Simulation summary

| Formula | Symmetry | Method | Remark | Total spin moment [μB per formula unit] |
|---|---|---|---|---|
| Rb3UNp2Se6 | C2/m | r2SCAN+rVV10 | - | 11.00 |
| Pb$_{2}$Pr$_{4}$I$_{3}$ | P$\bar{3}$m1, No. 164 | rev-vdW-DF2 | 4f moments left out | 0.00 |